DFT results

1. InGa<sub>2</sub>BAs<sub>4</sub> in Pm, no. 6: GGA-PBEsol lowest optical phonon at the zone centre (negative if imaginary) 40.27 cm⁻¹
2. CaSb<sub>2</sub>ZrO<sub>6</sub> in R3, no. 146: GGA-PBEsol lowest optical phonon at the zone centre (negative if imaginary) 62.02 cm⁻¹, mean electronic relative permittivity 4.523, long-wavelength refractive index (mean over directions) 2.127, birefringence (extraordinary less ordinary index) -0.108
3. Sr<sub>2</sub>CaRuO<sub>6</sub> in I4/m, no. 87: GGA-PBEsol lowest optical phonon at the zone centre (negative if imaginary) -53.47 cm⁻¹
4. InBiSe in P2<sub>1</sub>/m, no. 11: r2SCAN+D3(BJ) lowest optical phonon at the zone centre (negative if imaginary) 33.76 cm⁻¹
5. SrPbTi<sub>2</sub>SnO<sub>8</sub> in Cm, no. 8, constrained to the SrCaTi<sub>2</sub>SnO<sub>8</sub> lattice: GGA-PBEsol lowest optical phonon at the zone centre (negative if imaginary) 64.47 cm⁻¹
6. ZrGeSb in P4/nmm, no. 129: r2SCAN meta-GGA lowest optical phonon at the zone centre (negative if imaginary) 96.99 cm⁻¹
7. LaFe<sub>2</sub>C<sub>2</sub> in I4/mmm, no. 139, +4.5% (001) biaxial strain: DFT-LDA lowest optical phonon at the zone centre (negative if imaginary) 103.0 cm⁻¹
8. YAl<sub>2</sub>S<sub>3</sub> in P-3m1, no. 164: GGA-PBEsol lowest optical phonon at the zone centre (negative if imaginary) 126.7 cm⁻¹